{"compound": "AlB2Sb3", "space_group": "Cm, no. 8", "system": "Ge_B, 1 in 10", "method": "DFT (PBEsol)", "lattice constant a [Å]": 6.864, "lattice constant b [Å]": 11.89, "lattice constant c [Å]": 3.945, "mean distance from the doped site to its 4 nearest neighbours [Å]": 2.642, "change in volume per atom [%]": 3.217}
{"compound": "CdI2-type MgI2", "space_group": "P-3m1", "method": "r2SCAN meta-GGA", "field gradient Vzz at I [10²¹ V/m²]": -4.02, "asymmetry η of the gradient at I": 0.00, "quadrupole coupling of ¹²⁷I [MHz]": 66.80}
{"compound": "CdO6Zn5", "space_group": "P3m1, no. 156", "method": "PBE0@PBE", "calculated widest gap near the Fermi level [eV]": 2.548, "calculated gap between filled and empty levels [eV]": 2.548}
{"compound": "WMoC2", "space_group": "Imm2", "method": "r2SCAN meta-GGA", "density of states within about 0.2 eV of the Fermi level [states/eV per atom]": 0.168, "mean Fermi velocity [10⁵ m/s]": 5.543, "Drude plasma energy (mean over directions) [eV]": 3.654, "resistivity times mean free path, ρλ (mean over directions) [10⁻¹⁶ Ω m²]": 21.19}
{"compound": "AlAs3In2", "space_group": "Imm2, no. 44", "method": "HSE06@PBE", "calculated smallest direct gap [eV]": 1.001}
{"compound": "Al3Cl3I12La2", "space_group": "R3, no. 146", "method": "r2SCAN meta-GGA", "density [g/cm³]": 2.57, "energy above competing phases [meV/atom]": 21, "cohesive energy [eV/atom]": 3.25}
{"compound": "BiLaSb2Th2", "space_group": "P-3m1, no. 164", "method": "r2SCAN meta-GGA", "formation energy [eV/atom]": -1.14}
{"compound": "O8Ra4SrU", "space_group": "P1, no. 1", "method": "HSE06 hybrid DFT", "calculated least direct gap [eV]": 3.43}
{"compound": "Mn7O12", "space_group": "C2/m", "method": "r²SCAN+U", "density [g/cm³]": 4.51, "energy above competing phases [meV/atom]": 30}
{"compound": "scandium(III) sulfide (Sc2S3)", "space_group": "R3, no. 146", "system": "no spin", "method": "r2SCAN meta-GGA", "calculated least direct gap [eV]": 1.48, "experimental value": "Sc2S3 (Fddd): band gap 2.8 eV"}
{"compound": "OsScTcW", "space_group": "F-43m, no. 216", "method": "r2SCAN meta-GGA", "phonon-limited resistivity at 300 K [μΩ cm]": 9.2}
{"compound": "CsF6HfNa", "space_group": "F-43m, no. 216", "method": "r2SCAN meta-GGA", "formation energy [eV/atom]": -3.66}